First-principles data

- CaMg2As2(0001) (P-3m1) on top of BiVO4(010) (C2/c): r2SCAN+rVV10 interfacial work of separation 1.12 J/m^2, smallest cross-interface atomic separation 1.99 Å, interfacial dipole energy -1.43 eV
- Co2MnGe(110) (Fm-3m) on top of W(110) (Im-3m): r2SCAN+rVV10 interfacial work of separation 5.04 J/m^2, smallest cross-interface atomic separation 2.52 Å, contact potential difference (CPD) -0.308 eV
- Cu(100) (Fm-3m) on top of SrZrO3(010) (Pnma): r2SCAN+rVV10 (remark: this method failed a lab check: work of separation) interfacial work of separation 1.33 J/m^2
- BaTiO3(100) (P4mm) on top of Pb2ZrTiO6(110) (I4mm) [perovskite (100)]: r2SCAN+rVV10 interfacial work of separation 2.59 J/m^2, smallest cross-interface atomic separation 1.98 Å, interfacial dipole energy -2.46 eV
- Mo(110) on SrO(001): r2SCAN+rVV10 (remark: this method failed a lab check: a work of adhesion's change between two substrates) interfacial work of separation 1.20 J/m^2, work of adhesion (limited to the metal's work of cohesion) 1.20 J/m^2, contact angle θ 130 deg
- Cmc21 Si2N2O(110) on Pca21 ZrO2(100): r2SCAN+rVV10 interfacial work of separation 2.68 J/m^2, smallest cross-interface atomic separation 1.66 Å, interfacial dipole energy 0.66 eV
- Ba2PdF6(100) (Cmce) on top of BaTiO3(100) (P4mm): r2SCAN+rVV10 interfacial work of separation 1.56 J/m^2, smallest cross-interface atomic separation 1.94 Å, interfacial dipole energy -0.445 eV
- ZnSiN2(010) (Pna2_1) on top of Sr2Si(100) (Pnma): r2SCAN+rVV10 interfacial work of separation 1.79 J/m^2, smallest cross-interface atomic separation 2.18 Å, interfacial dipole energy 2.63 eV
- CoSn(10-10) (P6/mmm) on top of MoTe2(001) (P2_1/m): r2SCAN+rVV10 interfacial work of separation 0.95 J/m^2, smallest cross-interface atomic separation 2.50 Å, contact potential difference (CPD) -0.39 eV
- Bi(01-12) (R-3m) on top of Li2CN2(101) (I4/mmm): r2SCAN+rVV10 (remark: this method failed a lab check: work of separation) interfacial work of separation 0.318 J/m^2
- TiSb2(110) (I4/mcm) on top of PaAs(100) (Fm-3m): r2SCAN+rVV10 interfacial work of separation 1.41 J/m^2, smallest cross-interface atomic separation 2.82 Å, contact potential difference (CPD) 1.34 eV
- AlAs(100) (F-43m) on top of TiO2(100) (P4_2/mnm): r2SCAN+rVV10 interfacial work of separation 1.02 J/m^2, smallest cross-interface atomic separation 1.77 Å, interfacial dipole energy 0.0376 eV